Within DFT-LDA, CdI2-type CoI2 (remark: not the ground state; doubtful) is found to have a unit cell volume of 71.49 Å³ and a number of formula units Z of 1.
Within PET-OMat-S (machine-learned potential), Ni [R-3m] is found to have a volume of the unit cell (hexagonal axes, 9 atoms) of 97.17 Å³.
Within MACE-MPA-0 (machine-learned potential), NaBiTi2O6 [C2/m] is found to have a cell volume of 318.7 Å³ and a number of atoms in the cell of 20.
ZrMo3N4 [Cmmm] was studied in GGA-PBE, where its cell volume V equals 169.4 Å³, its number of atoms in the cell equals 16 and its volume per atom equals 10.59 Å³.
Within PET-OMAD-S (machine-learned potential), Mg2Cd3S5 [I-4m2] is found to have a unit cell volume of 476.3 Å³, a number of formula units Z of 2 and a volume per atom of 23.81 Å³.
HfSn2SiO8 [P2/m] was studied in GGA-PBEsol, where its unit cell volume equals 133.4 Å³, its number of atoms in the cell equals 12 and its volume per atom equals 11.12 Å³.
Within GGA-PBEsol, TaV3Ga2C2 [P3m1] is found to have a unit-cell volume of 98.00 Å³ and a number of formula units Z of 1.
Na15Al17Se32 [P1] was studied in r²SCAN, where its unit cell volume (64 atoms) equals 1651 Å³.
Within r2SCAN+rVV10, B2AsSb [R3m] is found to have a volume of the conventional unit cell (hexagonal axes, 24 atoms) of 380.8 Å³.
Within GGA-PBEsol, RbAuF4 [P4/mmm] is found to have a unit cell volume (Z = 1) of 115.0 Å³.
MgZnO2 [Pmmn] was studied in GGA-PBE, where its unit cell volume (16 atoms) equals 158.4 Å³.
Ge2Sb2Te5 [Cm] was studied in PET-OMat-S (machine-learned potential), where its conventional cell volume (18 atoms) equals 581.1 Å³.
Sc4Se4TeS [C2/m] was studied in SevenNet-0 (machine-learned potential), where its unit cell volume equals 507.0 Å³ and its number of formula units Z equals 2.
Within r²SCAN, ZrNb3Ti4Ge4 [Amm2] is found to have a unit cell volume of 402.3 Å³ and a number of atoms in the cell of 24.
Within GGA-PBE, K2ZnO2 [I4/mmm] is found to have a volume of the conventional unit cell (Z = 2) of 210.6 Å³ and a volume per atom of 21.06 Å³.
Sc3AlO6 [R3] was studied in GGA-PBEsol, where its cell volume (hexagonal axes, 30 atoms) equals 320.8 Å³.